Computed values

## tetragonal Ba3TiS5 in I4/mcm, F replacing S (FS), site 4c at 0 0 0, in the growth that favours it most
r²SCAN+rVV10 with HSE06 band edges results
energy of formation for net charge +1 with the electron chemical potential at the VBM: -0.95 eV
energy of formation for net charge 0 with the electron chemical potential at the VBM: 1.16 eV

## tetragonal CaNiAl5 in P4/mmm
r2SCAN results
number of 3d electrons per nickel atom in filled states: 8.9
occupied Ni 3d band center relative to the Fermi level: -2.74 eV
number of 3p electrons per aluminum atom in filled states: 2.3
occupied Al 3p band center relative to the Fermi level: -3.29 eV

## orthorhombic LaRhGa4 in Pmma
r2SCAN results
dNN(Rh–Ga): 2.36 Å
dNN(La–Rh): 3.06 Å

## monoclinic ErZn11Al in C2/m
r2SCAN results
Zn–Zn nearest-neighbor distance: 2.54 Å
dNN(Zn–Al): 2.57 Å
dNN(Er–Zn): 3.08 Å

## triclinic Co(H3PO4)2(H2PO4)2 in P-1
r²SCAN+U+rVV10 results
K/G: 1.89
longitudinal sound velocity: 4.85 km s⁻¹
shear sound velocity: 2.70 km s⁻¹
Debye-averaged speed of sound: 3.01 km s⁻¹
θ_Debye: 426 K
theoretical minimum κL: 1.3 W m⁻¹ K⁻¹

## Y2V4Fe3C3 in C2/c
r2SCAN results
average Y Bader charge: 1.64 e
average V Bader charge: 1.12 e
average Fe Bader charge: -0.78 e
average C Bader charge: -1.81 e

## tetragonal LiCuSiS3(1 0 1) surface in P42/mnm
band alignment (HSE06, as a correction to r²SCAN+rVV10) results
band-edge margin for hydrogen production at pH 7 with the HSE06 hybrid functional: 1.16 eV
HSE06 driving force for water oxidation at pH 7: 0.79 eV
min(HER margin, OER margin) at pH = 7 (HSE06, most stable surface): 0.79 eV

## La2ScAlO6 in P21/c, O vacancy, site 4e at 0.19 0.01 0.26
r²SCAN with HSE06 band edges results
unpaired electron number in the q = +2 state: 0.00
unpaired electron number in the q = +1 state: 1
unpaired electron number in the q = 0 state: 0.00
unpaired electron number in the q = -1 state: 1

## tetragonal PbSi4C5 in I-4
r2SCAN results
min. optical phonon freq. at Γ (imag. as negative): 190.1 cm^-1
average lattice thermal conductivity at 300 K: 108.3 W m⁻¹ K⁻¹
κL (⊥ c, 300 K): 108.1 W m⁻¹ K⁻¹
κph ∥ c at 300 K: 108.8 W m⁻¹ K⁻¹
κl,avg (300 K, no isotope scattering): 113.8 W m⁻¹ K⁻¹

## orthorhombic Sc2Zn2In in Cmmm
r2SCAN results
interband ε2 at 3 eV: 11
interband ε2 at 5 eV: 12

## monoclinic Ba3Pd2Zn4 in C2/m
r2SCAN results
density of states at the Fermi level: 0.68 per eV per atom

## cooperite (platinum(II) sulfide), at 6 GPa
r2SCAN results
ΔV/V0: -3.983 %

## SrCa2WN4 in Pmn21
r2SCAN results
frequency of the highest phonon mode: 902 cm^-1
frequency of the uppermost LO branch as q → 0: 894 cm^-1
mean phonon frequency: 344 cm^-1
ΘD from the first moment of the phonon DOS: 660 K
widest phononic band gap: 136 cm^-1
ZPVE: 63.9 meV atom⁻¹

## scheelite samarium vanadate
r2SCAN results
abs(CQ) for O: 1.82 MHz
position of the highest-frequency peak in the oxygen NQR spectrum: 0.518 MHz

## hexagonal PdCu3Ga3 in P63/m
r2SCAN results
formation energy: -0.2 eV/atom

## CeYPdSe3 in Cmcm
r2SCAN results
maximum spin moment within an atomic sphere: 1.02 μ_B